At the DFT-r2SCAN level, C1 F3 La6 N2 (space group #12) shows a V/N of 18.7 Å3/atom.

At the r2SCAN+U level, Ni4 O9 P2 (space group #14) shows a net magnetic moment μ of 0.27 μB/atom.

According to DFT-r2SCAN, Ge2 P2 S6 (space group #14) has a ∂Eg/∂p of -189 meV/GPa, a calculated V(dE_g/dV) of 3.24 eV, a calculated logarithmic volume derivative of the minimum direct bandgap of 3.24 eV and a B of 17.2 GPa.

At the r2SCAN+rVV10 level, C6H15NO8 (space group #4) shows a G of 10.2 GPa, a modulus of elasticity in tension of 26.8 GPa, a lateral contraction ratio ν of 0.31, a theoretical density of 1.60 g/cm³, a B of 21.6 GPa and an A^U of 2.0.

According to r2SCAN+rVV10, the (101) surface of NbAu3 (space group I4/mmm) has a γ_surf of 1.84 J/m2.

According to DFT-r2SCAN, intermetallic V3IrPt2 (space group #74) (remark: metallic, and in good metals electrons carry most of the heat) has a Pugh's ductility index (B/G) of 1.64, a longitudinal elastic wave velocity (vl) of 5.44 km/s, a transverse sound velocity of 3.16 km/s, an average speed of sound of 3.50 km/s, a Debye temperature of 433 K and a lower limit of lattice thermal conductivity of 1.1 W/(m K).

According to DFT-r2SCAN, VNi2P3 (vanadium nickel phosphide) (space group #26) has a single-crystal elastic constant C11 of 311 GPa, a single-crystal elastic constant C12 of 106 GPa, a single-crystal elastic constant C13 of 120 GPa, a single-crystal elastic constant C22 of 274 GPa, a single-crystal elastic constant C23 of 133 GPa and a single-crystal elastic constant C33 of 270 GPa.

According to r2SCAN+rVV10 and r2SCAN, Cd1 Ga1 Sb1 Se1 (space group #160) has an electron polaron coupling constant α of 0.117, a binding energy of the electron polaron of 3.0 meV, an electron-polaron mass m_pol of 0.060 m_0, a hole Fröhlich coupling constant of 0.279, an E_bind of the hole polaron of 7.1 meV and a m* (hole polaron) of 0.36 m_0.